Simulation summary

We ran r2SCAN+rVV10 on Ca2Sn2Bi (P4/mbm) and found that its plasma energy ħω_p is 3.60 eV, its v_F,rms is 7.90 ×10⁵ m/s, its ρ_0 × λ is 31.1 ×10⁻¹⁶ Ω m², its plasma frequency along the direction where it is lowest is 3.35 eV, its ω_p,max is 4.06 eV and its product of resistivity and electron mean free path along the most favourable axis is 22.2 ×10⁻¹⁶ Ω m².